DFT results

* BaLaBi2S6 (P2_1/c): r²SCAN+rVV10 net moment m per formula unit 0.00 μ_B
* Ta2WOs (P4_2/mmc): PBE net moment m per formula unit 0.00 μ_B